Simulation summary

* Ba₃Hf₂O₇ (I4/mmm), conduction electrons: r²SCAN + spin-orbit coupling S at carrier concentration 1e+18 cm⁻³ and T = 300 K -514 μV/K, S at carrier concentration 1e+19 cm⁻³ and T = 300 K -319 μV/K, S at carrier concentration 1e+20 cm⁻³ and T = 300 K -158 μV/K, S at carrier concentration 1e+21 cm⁻³ and T = 300 K -59 μV/K
* Pd3B (P6322): DFT-r2SCAN unscreened Drude plasma energy 5.33 eV, minimum unscreened plasma energy over polarizations 5.07 eV, ħω of the lowest plasmon 21.91 eV, Q_LSP (−ε′/ε″) at 633 nm 0.41, percentage of solar radiation absorbed by an opaque slab 37 %, T_vis of a 10 nm film 29 %
* Mg6SnO8 (Fm-3m): MS0 (remark: doubtful: it includes the strain energy of another functional's geometry) E_f -2.65 eV atom⁻¹
* ScOF (P2₁/c), temperature: 600 K: DFT-r2SCAN lattice thermal conductivity along the a axis within a single 100 nm grain 3.1 W m-1 K-1, single-grain lattice thermal conductivity κ_l (b axis, 100 nm grain) 2.9 W m-1 K-1, κ_L along c in a single 100 nm grain 3.5 W m-1 K-1